Computed values

| Formula | Symmetry | Case | Method | Remark | Formation energy ΔE_f with the Fermi level at the center of the bandgap [eV] |
|---|---|---|---|---|---|
| Ti3GeO8 | C222 | Sb on Ge's site, in the growth that favours it most | r²SCAN with HSE06 band edges | further charges may be stable | -0.99 |